DFT results

crystal, symmetry, system, method, remark, result, measured
rhombohedral CsEr6CI12, "R-3, rhombohedral", -, hybrid DFT (HSE06), 4f levels left out, calculated band gap 0.92 eV, -
K2MoBr5Cl, C2, -, hybrid DFT (HSE06), -, calculated band gap 1.26 eV, -
Eu4Sb2O, I4/mmm, -, r2SCAN+rVV10, -, field gradient Vzz (Sb) -4.58 ×10²¹ V/m²; field gradient's asymmetry (Sb) 0.00; quadrupole coupling size (Sb) 60.1 MHz; highest NQR line (Sb) 18.0 MHz; field gradient Vzz (O) 3.93 ×10²¹ V/m²; field gradient's asymmetry (O) 0.00, -
hexagonal titanium disulphide (TiS2), "P6_3mc, hexagonal", +1.6% biaxial strain in the (0001) plane, HSE06+D3(BJ), -, calculated band gap 0.73 eV, "unstrained TiS2 (P-3m1): band gap = 0.2 eV (approximate, degenerate semiconductor)"